{"compound": "Ge3SnS2Se2", "space_group": "Cmmm", "method": "r²SCAN", "minimum optical phonon frequency ω_min at the Γ point (imaginary modes negative) [cm⁻¹]": -168.1}
{"compound": "intermetallic HfIr2Ga", "space_group": "I4/mmm", "method": "HSE06", "minimum optical phonon frequency ω_min at the Γ point (imaginary modes negative) [cm⁻¹]": 127.0}